Calculations on Au$_{12}$Zn$_3$Cu in Im-3m, cubic with SG4 yield a density of electronic states g(E) within roughly 0.4 eV on either side of the Fermi level of 0.332 states/eV per atom and an excess enthalpy over a mechanical mixture of Pm-3m Au$_3$Cu and Pm-3m Au$_3$Zn of 0.046 meV/atom. Calculations on TaIr$_3$ in Pmmn, orthorhombic with DFT (LDA) yield a density of electronic states g(E) within roughly 0.4 eV on either side of the Fermi level of 0.614 states/eV per atom. Calculations on Ta2FeCoNi4 in Cmmm with hybrid DFT (HSE06) (remark: doubtful: the cell isn't fully relaxed) yield a density of electronic states g(E) within roughly 0.4 eV on either side of the Fermi level of 0.431 states/eV per atom, a spin polarization near E$_F$ of -44.26 %, a highest spin magnetic moment among all atomic sites of 3.186 μ_B and an excess enthalpy over a mechanical mixture of I4/mmm TaCoNi$_2$ and I4/mmm TaFeNi$_2$ of -72.54 meV/atom. Calculations on HfTa$_2$AlC$_4$ in P1, triclinic with optB88-vdW yield a density of electronic states g(E) within roughly 0.4 eV on either side of the Fermi level of 0.182 states/eV per atom. Calculations on ordered AlSnSe$_{0.5}$S$_{1.5}$ in Fmm2, orthorhombic with hybrid DFT (HSE06) yield a density of electronic states g(E) within roughly 0.4 eV on either side of the Fermi level of 0.255 states/eV per atom, an ω$_{max}$(Γ) of the simulation cell of 477.2 cm-1 and an excess enthalpy over a mechanical mixture of I4/mcm AlSnS$_2$ and I4/mcm AlSnSe$_2$ of -0.140 meV/atom. Calculations on WRuPtNi in Pmmm, orthorhombic with DFT-PBEsol yield a density of electronic states g(E) within roughly 0.4 eV on either side of the Fermi level of 0.860 states/eV per atom, an ω$_{max}$(Γ) of the simulation cell of 231.8 cm-1 and an excess enthalpy over a mechanical mixture of P4/mmm WRu$_2$Ni and P4/mmm WPt$_2$Ni of -76.63 meV/atom. With DFT (r2SCAN), we obtain for Sc3Co6CdIn2 in C2/m a density of electronic states g(E) within roughly 0.4 eV on either side of the Fermi level of 0.654 states/eV per atom. Calculations on ordered Hf$_{0.5}$Ti$_{0.5}$IrCoZn in P-4m2, tetragonal with r2SCAN+SOC (remark: doubtful: the average over energy may be far from the value at the Fermi level itself, and can even change the other way) yield a density of electronic states g(E) within roughly 0.4 eV on either side of the Fermi level of 0.317 states/eV per atom. With DFT (r2SCAN), we obtain for a Ga-on-Pt substitution in MgScPtCu in F-43m, cubic (1/8 substitution) a density of electronic states g(E) within roughly 0.4 eV on either side of the Fermi level of 0.481 states/eV per atom. With DFT (r2SCAN), we obtain for Au$_4$TiCu in Amm2, orthorhombic (1/1 superlattice) a density of electronic states g(E) within roughly 0.4 eV on either side of the Fermi level of 0.575 states/eV per atom, a spin polarization near E$_F$ of 24.04 % and a highest spin magnetic moment among all atomic sites of 0.683 μ_B. With hybrid DFT (HSE06), we obtain for a neutral Sr vacancy (site 3 of 3) in Sr$_5$Ca$_2$ in C2/m, monoclinic (28 atoms per supercell) a density of electronic states g(E) within roughly 0.4 eV on either side of the Fermi level of 1.035 states/eV per atom. Calculations on neutral interstitial Sr in Sr$_2$SnGe$_2$ in P4/mbm, tetragonal (30 atoms per supercell) with HISS (remark: doubtful: the cell's symmetry or starting geometry may have kept it from a lower structure) yield a density of electronic states g(E) within roughly 0.4 eV on either side of the Fermi level of 0.305 states/eV per atom. With hybrid DFT (HSE06), we obtain for a neutral Sc vacancy in MgSc$_2$Al$_9$ in P4/mmm, tetragonal (48 atoms per supercell) a density of electronic states g(E) within roughly 0.4 eV on either side of the Fermi level of 0.297 states/eV per atom. Calculations on a W-on-Ti substitution in Ti$_2$GaC MAX phase in P6$_3$/mmc, hexagonal (1/16 substitution) with r2SCAN+SOC yield a density of electronic states g(E) within roughly 0.4 eV on either side of the Fermi level of 0.352 states/eV per atom. With DFT (r2SCAN), we obtain for Hf3Ti3Mo2WCu3 in Imm2 a density of electronic states g(E) within roughly 0.4 eV on either side of the Fermi level of 0.706 states/eV per atom, an ω$_{max}$(Γ) of the simulation cell of 249.4 cm-1 and an excess enthalpy over a mechanical mixture of F-43m HfTiMoCu and F-43m HfTiWCu of -1.124 meV/atom. With r2SCAN-L, we obtain for a neutral Pt-on-Au antisite in PtPd3Au2 in P4/mmm (24-atom cell) a density of electronic states g(E) within roughly 0.4 eV on either side of the Fermi level of 1.173 states/eV per atom. Calculations on a neutral He interstitial in Ba3Au2Ge4 in C2/m (27-atom cell) with DFT-PBEsol yield a density of electronic states g(E) within roughly 0.4 eV on either side of the Fermi level of 0.488 states/eV per atom. With OFR2, we obtain for Hf$_3$Au$_6$Zn$_2$Ga in Immm, orthorhombic (at the lattice parameters of Hf$_3$Rh$_6$Zn$_2$Ga) a density of electronic states g(E) within roughly 0.4 eV on either side of the Fermi level of 0.281 states/eV per atom. Calculations on RuPtNi$_4$Si$_6$ in Pmm2, orthorhombic with optB86b-vdW yield a density of electronic states g(E) within roughly 0.4 eV on either side of the Fermi level of 0.251 states/eV per atom. Calculations on TiRhCoTl in I-4m2, tetragonal with DFT-PBEsol yield a density of electronic states g(E) within roughly 0.4 eV on either side of the Fermi level of 0.651 states/eV per atom and a highest spin magnetic moment among all atomic sites of 1.111 μ_B. With DFT (LDA), we obtain for Hf$_2$Zr$_4$Ni$_3$Ru$_3$ in I4/mmm, tetragonal a density of electronic states g(E) within roughly 0.4 eV on either side of the Fermi level of 0.838 states/eV per atom. With DFT (r2SCAN), we obtain for Pt3CoCu6Al2 in Cm a density of electronic states g(E) within roughly 0.4 eV on either side of the Fermi level of 0.311 states/eV per atom, a spin polarization near E$_F$ of -10.62 % and a highest spin magnetic moment among all atomic sites of 1.940 μ_B. Calculations on Co substituting for Pd (site 1 of 5) in MgHf3Pd12 in P4/mmm (1 in 24) with DFT-PBEsol (remark: doubtful) yield a density of electronic states g(E) within roughly 0.4 eV on either side of the Fermi level of 0.370 states/eV per atom. With r2SCAN+D3(BJ)-ATM, we obtain for ordered Hf$_{0.5}$Ti$_{0.5}$In$_{0.5}$Al$_{0.5}$ in P4mm, tetragonal a density of electronic states g(E) within roughly 0.4 eV on either side of the Fermi level of 0.689 states/eV per atom. Calculations on ZnCo5Al3Si6 in P31m (far pair) with r2SCAN-L yield a density of electronic states g(E) within roughly 0.4 eV on either side of the Fermi level of 0.226 states/eV per atom. Calculations on a neutral Ru vacancy in Y$_5$RuIn$_4$ in P4/mmm, tetragonal (40 atoms per supercell) with DFT (r2SCAN) yield a density of electronic states g(E) within roughly 0.4 eV on either side of the Fermi level of 0.579 states/eV per atom. With hybrid DFT (HSE06), we obtain for a Nb-on-Ti substitution in K$_2$TiFeO$_6$ in P4mm, tetragonal (1/4 substitution) a density of electronic states g(E) within roughly 0.4 eV on either side of the Fermi level of 0.092 states/eV per atom, a net spin magnetisation per cell of 10.12 μ_B and a highest spin magnetic moment among all atomic sites of 2.519 μ_B. With DFT-PBEsol, we obtain for a neutral Al vacancy (next to 8 Al and 4 Cu) in IrCuAl$_6$ in P4/mmm, tetragonal (32 atoms per supercell) a density of electronic states g(E) within roughly 0.4 eV on either side of the Fermi level of 0.406 states/eV per atom. Calculations on Fe$_2$PtCu$_8$ in C2/m, monoclinic with DFT (r2SCAN) yield a density of electronic states g(E) within roughly 0.4 eV on either side of the Fermi level of 0.467 states/eV per atom, a spin polarization near E$_F$ of -36.27 % and a highest spin magnetic moment among all atomic sites of 3.000 μ_B. Calculations on ordered Hf$_{0.5}$Zr$_{1.5}$AlC in P3m1, trigonal with r2SCAN+SOC yield a density of electronic states g(E) within roughly 0.4 eV on either side of the Fermi level of 0.325 states/eV per atom. With HISS, we obtain for a neutral Sr vacancy (next to 3 Pd) in Sr8Pd5Au in I-4 (28-atom cell) a density of electronic states g(E) within roughly 0.4 eV on either side of the Fermi level of 0.349 states/eV per atom. With r2SCAN+SOC, we obtain for a Pb-on-Sn substitution (site 1 of 2) in In$_5$Sn$_3$ in P4/mmm, tetragonal (dopant: Pb, 8.33%) (remark: doubtful) a density of electronic states g(E) within roughly 0.4 eV on either side of the Fermi level of 0.442 states/eV per atom.